Computed values

AuKO2 (Cmcm) was studied in r²SCAN, where its ΔH_f equals -0.91 eV/atom. Ti2Co5SiB2 (P4/mbm) was studied in r²SCAN, where its total magnetic moment per atom equals 0.30 μB/atom. Within r²SCAN, AgBaCrSe3 (P2_1/m) is found to have a ΔH_f of -1.14 eV/atom. Within PET-OMat-S (machine-learned potential), C5Mo2Si3 (R3m) (+2% equibiaxial strain in (0001), other strain components zero) is found to have a softest optical mode frequency at q = 0 (negative if unstable) of 56.01 cm^-1. a-Si0.36Al0.35Hf0.29O1.825 was studied in r²SCAN (remark: a learned potential made the glass), where its static dielectric constant ε_0 equals 9.43. CaNa2O9P2V (Pnma) (T = 300 K) was studied in r2SCAN+U, where its ω at 50% κ_ph accumulation equals 71 cm^-1 and its ω at 90% κ_ph accumulation equals 203 cm^-1. Within r2SCAN with spin–orbit coupling, holes in ScGeSe3 (Cmc21) (remark: The undoped crystal's own electrons and holes change the coefficient by 10 μV/K or more up to 10²¹ per cm³ at 300 K, up to 10²¹ at 600 K and up to 10²¹ at 900 K, and the second set's often at heavier doping and lower temperature too. Those values, of which some even have their sign reversed, hang on the overlap, and on giving electrons and holes the same relaxation time. r2SCAN can close a real gap. HSE06 gives these bands no gap) is found to have a thermopower at 600 K for a doping level of 1e+18 cm⁻³ of 0 μV/K, a thermopower at 600 K for a doping level of 1e+19 cm⁻³ of 0 μV/K, a thermopower at 600 K for a doping level of 1e+20 cm⁻³ of 0 μV/K and a thermopower at 600 K for a doping level of 1e+21 cm⁻³ of -2 μV/K. Within r²SCAN, BCoNSc (P4/nmm) is found to have a modulus of rigidity (G) of 126 GPa, an E-modulus of 318 GPa, a Poisson ratio of 0.27, a crystal density of 5.39 g/cc, an inverse volume compressibility of 227 GPa and a universal anisotropy of 0.19. Within r2SCAN+U, Ca2O8V3 (C2/m) is found to have a m_e* at 9° from c of 1.6 m_e, an electron effective mass along b of 2.2 m_e and an electron effective mass m* along a direction tilted 9° from the reciprocal axis a* of 5.4 m_e. SrAl3 (Pmmn) was studied in r²SCAN, where its interband contribution to ε_2 at 0.5 eV equals 40, its interband contribution to ε_2 at 0.75 eV equals 29, its interband contribution to ε_2 at 1 eV equals 38, its interband contribution to ε_2 at 1.25 eV equals 39, its interband contribution to ε_2 at 1.5 eV equals 28 and its interband contribution to ε_2 at 2 eV equals 25. Within r2SCAN+rVV10, O22P6PtSb2 (R-3) is found to have a total magnetic moment per atom of 0.00 μB/atom. GdO6Y3 (C2) was studied in r²SCAN, where its Gd root mean square displacement (1D RMSD) at 298 K equals 0.062 angstrom, its Y root mean square displacement (1D RMSD) at 298 K equals 0.063 angstrom and its O root mean square displacement (1D RMSD) at 298 K equals 0.075 angstrom.